DFT results

- orthorhombic Y2TeO6 (#19): HSE06 electronic permittivity 3.57, refractive index 1.89, birefringence 0.014, reflectance below the gap 0.095, electronic polarisability 13.1 Å³ per formula unit
- tetragonal YInWO6 (#102): HSE06 electronic permittivity 4.37, refractive index 2.09, birefringence 0.082, reflectance below the gap 0.124, electronic polarisability 14.7 Å³ per formula unit
- orthorhombic Na2CoSe2 (#72): HSE06 electronic permittivity 4.78, refractive index 2.19, birefringence 0.275, reflectance below the gap 0.139, electronic polarisability 15.3 Å³ per formula unit
- MgNiGa4O8 (R3m): HSE06 electronic permittivity 3.62, refractive index 1.90, birefringence 0.001, reflectance below the gap 0.097, electronic polarisability 16.0 Å³ per formula unit
- trigonal SrRuTaO6 (#149): HSE06 electronic permittivity 4.43, refractive index 2.11, birefringence 0.475, reflectance below the gap 0.127, electronic polarisability 16.2 Å³ per formula unit
- chalcopyrite Ga2SbAs: r²SCAN and r²SCAN+rVV10 electronic permittivity 13.5, ionic permittivity 1.58, refractive index 3.67, birefringence 0.013, reflectance below the gap 0.327, electronic polarisability 19.5 Å³ per formula unit
- monoclinic MnSbSe2I (#12): HSE06 electronic permittivity 9.20, refractive index 3.03, birefringence 0.562, reflectance below the gap 0.254, electronic polarisability 23.6 Å³ per formula unit
- cubic Li13P4N10Br3 (#225): HSE06 electronic permittivity 3.54, refractive index 1.88, birefringence 0.000, reflectance below the gap 0.094, electronic polarisability 37.5 Å³ per formula unit
- orthorhombic La3SiO2N3 (#42): r²SCAN electronic permittivity 6.33, ionic permittivity 50.6, refractive index 2.52, birefringence 0.034, reflectance below the gap 0.186, electronic polarisability 19.7 Å³ per formula unit
- tetragonal CsTl4Al5Ge5O20 (#81): HSE06 electronic permittivity 2.66, lowest optical vibration at Γ 17 cm⁻¹, highest vibration at Γ, with the longitudinal shift 974 cm⁻¹
- orthorhombic CaYCuTe2S (#63): HSE06 electronic permittivity 7.92, refractive index 2.81, birefringence 0.075, reflectance below the gap 0.226, electronic polarisability 25.2 Å³ per formula unit
- tetragonal MgHg2CdSe4 (#121): r²SCAN and r²SCAN+rVV10 electronic permittivity 7.71, ionic permittivity 7.42, refractive index 2.78, birefringence 0.066, reflectance below the gap 0.221, electronic polarisability 37.0 Å³ per formula unit
- tetragonal Sr2SiO3Cl2 (#87): r²SCAN electronic permittivity 2.86, ionic permittivity 5.77, refractive index 1.69, birefringence 0.025, reflectance below the gap 0.066, electronic polarisability 13.7 Å³ per formula unit
- orthorhombic CaNb2O4 (#57): r²SCAN electronic permittivity 7.92, ionic permittivity 3.74, refractive index 2.81, birefringence 1.146, reflectance below the gap 0.226, electronic polarisability 14.6 Å³ per formula unit
- monoclinic Sr2GeSe2S2 (#11): r²SCAN and r²SCAN+rVV10 electronic permittivity 5.13, refractive index 2.26, birefringence 0.053, reflectance below the gap 0.150, electronic polarisability 25.3 Å³ per formula unit, highest polar longitudinal frequency 416 cm-1
- tetragonal Sr3CaMn2O8 (#99): r²SCAN+U and HSE06 electronic permittivity 4.97, ionic permittivity 17.8, refractive index 2.23, birefringence 0.064, reflectance below the gap 0.145, electronic polarisability 23.8 Å³ per formula unit
- cubic Ag3VSe4 (#215): r²SCAN and r²SCAN+rVV10 electronic permittivity 6.24, ionic permittivity 0.59, refractive index 2.50, birefringence 0.000, reflectance below the gap 0.183, electronic polarisability 34.2 Å³ per formula unit
- Lu4Hf3O12 (P-1): HSE06 electronic permittivity 3.91, refractive index 1.98, birefringence 0.041, reflectance below the gap 0.108, electronic polarisability 28.2 Å³ per formula unit
- alpha-AgCuPO4: r²SCAN and HSE06 electronic permittivity 3.51, ionic permittivity 5.87, refractive index 1.87, birefringence 0.100, reflectance below the gap 0.092, electronic polarisability 8.90 Å³ per formula unit
- weberite Naples yellow (#46): r²SCANh electronic permittivity 4.70, lowest optical vibration at Γ 45 cm⁻¹, highest vibration at Γ, with the longitudinal shift 781 cm⁻¹
- Ruddlesden-Popper K3Mn2F7: HSE06 electronic permittivity 2.07, refractive index 1.44, birefringence 0.006, reflectance below the gap 0.032, electronic polarisability 11.9 Å³ per formula unit
- 6H-zinc(II) selenide: HSE06 electronic permittivity 6.01, refractive index 2.45, birefringence 0.008, reflectance below the gap 0.177, electronic polarisability 6.79 Å³ per formula unit; vs experimental value: ZnSe (cubic, F-43m): refractive index 2.6 (single crystal, at 633 nm); ZnSe (zincblende, F-43m): electronic permittivity 6.1
- rhombohedral RbBiS2 (#166): r²SCAN and r²SCAN+rVV10 electronic permittivity 6.88, ionic permittivity 35.0, refractive index 2.62, birefringence 0.711, reflectance below the gap 0.201, electronic polarisability 17.9 Å³ per formula unit
- orthorhombic CaZnGeO4 (#63): HSE06 electronic permittivity 3.18, refractive index 1.78, birefringence 0.083, reflectance below the gap 0.079, electronic polarisability 9.00 Å³ per formula unit